Computed values

Compound  Space group  Method  Result
PbFCl-type LaOI  -  DFT-PBE  conventional cell volume 176.2 Å³; number of atoms in the cell 6
In2AlGaP4  Cm  DFT (r2SCAN)  conventional cell volume 366.6 Å³; number of formula units Z 2; volume per atom 22.91 Å³
Ti4Pt2Si3Ge  Amm2  N12  conventional cell volume 292.6 Å³; number of formula units Z 2
Y2Au2S3O  Pm  DFT-PBEsol  conventional cell volume (Z = 1) 166.8 Å³